First-principles data

We ran r2SCAN with HSE06 band edges on the $\mathrm{Cl_{O}}$ defect in Ga$_2$CaO$_4$ (space group P2$_1$/c) (Wyck. 4e, frac. coords 0.03 0.53 0.82, defect's lowest-energy growth limit) and found that its formation energy (charge +1, Fermi level at VBM) is -1.69 eV and its formation energy (charge -1, Fermi level at VBM) is 7.17 eV.
We ran r2SCAN+rVV10 with HSE06 band edges on the $\mathrm{In_{Mg}}$ defect in InMg$_2$AgSe$_4$ (space group I-42m) (in the growth environment that most promotes this defect) (remark: further charges may be stable) and found that its formation energy (charge +1, Fermi level at VBM) is -1.16 eV and its formation energy (charge -1, Fermi level at VBM) is 3.51 eV.
We ran r2SCAN with HSE06 band edges on K vacancy in KNa2P3O9 (space group P-1) (in the growth that favours it most) (remark: further charges may be stable) and found that its formation energy (charge 0, Fermi level at VBM) is 1.08 eV and its formation energy (charge -1, Fermi level at VBM) is 3.00 eV.
We ran r2SCAN with HSE06 band edges on Zr on Tb's site in Rb2TbYO4 (space group P-3m1) (in the growth that favours it most) (remark: further charges may be stable) and found that its formation energy (charge +1, Fermi level at VBM) is -3.30 eV and its formation energy (charge 0, Fermi level at VBM) is 1.19 eV.